DFT results

Crystal; Symmetry; Method; States at the Fermi level per eV per atom of its element (Sc 3d); States at the Fermi level per eV per atom of its element (Hf 5d); States at the Fermi level per eV per atom of its element (Ni 3d)
ScHf2Ni9; P4/mmm; r2SCAN; 0.064; 0.077; 0.44